Computed values

| compound | symmetry | functional | density of states at the Fermi energy [per eV per atom] |
|---|---|---|---|
| HfPtAu | I4mm, #107 | r2SCAN meta-GGA | 0.31 |
| CaAu2GaAl | P4/nmm, #129 | r2SCAN meta-GGA | 0.39 |
| Chevrel-phase CeMo6Se8 | - | r2SCAN meta-GGA | 0.52 |
| PtGa2Al6 | Immm, #71 | r2SCAN meta-GGA | 0.22 |
| Pd3SnTe | Pmmn | r2SCAN+rVV10 | 0.40 |
| Ba2GeSbTe5 | Cmc21, #36 | r2SCAN+rVV10 | 0.083 |
| Mg4Ir2InSn | P-6m2, #187 | r2SCAN meta-GGA | 0.58 |
| NiIr3 | Cmmm, #65 | r2SCAN meta-GGA | 0.92 |
| Ba2Rh3PdBi4 | P-4m2, #115 | r2SCAN+rVV10 | 0.63 |
| RuCuZnAl | Pmmm, #47 | r2SCAN meta-GGA | 0.31 |
| Ti10AuSb5 | I422 | r2SCAN meta-GGA | 0.64 |
| Zr2RhGe | Pmc21, #26 | r2SCAN meta-GGA | 0.81 |